| formula | symmetry | case | theory | κC/(κP + κC) at 300 K (phonon BTE, ML potential) [%] | four-phonon scattering fraction for heat-carrying phonons at 300 K (BTE, MLIP) [%] | phonon mean free path at which the normalized cumulative κL reaches 0.5 (BTE with an MLFF, T = 300 K) [nm] | lattice thermal conductivity κa at 300 K (Boltzmann transport, ML potential) [W/(m·K)] | MLIP-BTE κl ∥ b at 300 K [W/(m·K)] | lattice thermal conductivity κL in the c direction at 300 K from the phonon BTE with a machine learning interatomic potential [W/(m·K)] | measured |
|---|---|---|---|---|---|---|---|---|---|---|
| cubic Pt3Mg2O8 | P4_332 | temperature: 300 | Boltzmann equation in PET-MAD, on a structure that the potential relaxed and DFT didn't | 1.67 | 2.7 | 247.9 | 17.78 | 17.78 | 17.78 | - |
| hexagonal AlCuO2 | P6_3/mmc | temperature: 300 | Boltzmann equation in PET-MAD, on a structure that the potential relaxed and DFT didn't | 0.49 | 6.9 | 79.1 | 52.51 | 52.51 | 66.19 | AlCuO2 (delafossite, R-3m): thermal conductivity = 3.5 W/(m K) (298 K, bulk material), thermal conductivity = 3.5 W/(m K) (298 K) |